First-principles data

## CaP4O11 in P21/c
DFT-r2SCAN results
unit-cell volume: 974.7 Å³
number of atoms in the cell: 64
volume per atom: 15.23 Å³

## Ba2RuRhSn2 in P-4m2
DFT-r2SCAN results
unit-cell volume (Z = 1): 174.4 Å³

## NaGdOs3Si3 in P4/nmm
BEEF-vdW results
unit-cell volume (16 atoms): 288.5 Å³

## PbTiTeO6 in P312
DFT-r2SCAN results
unit-cell volume: 126.7 Å³
number of atoms in the cell: 9
volume per atom: 14.08 Å³

## HfScLiCuSn4 in Pmm2
PET-OMat-S (machine-learned potential) results
unit-cell volume (Z = 1): 165.2 Å³

## InGaAl3P5 in R3m
DFT (LDA) results
unit-cell volume (hexagonal axes): 626.4 Å³
number of formula units Z: 3

## Pt9Au in C2/m
r2SCAN+rVV10 results
unit-cell volume (20 atoms): 306.2 Å³

## Ca5MgO6 in C2/m
r2SCAN+rVV10 results
unit-cell volume (Z = 2): 310.8 Å³
volume per atom: 12.95 Å³